Task: estimate the r2SCAN+rVV10 result for monoclinic Ag2 Si1 Te3 [Cc].
Answer: energy separation between the two highest valence bands 0.07 eV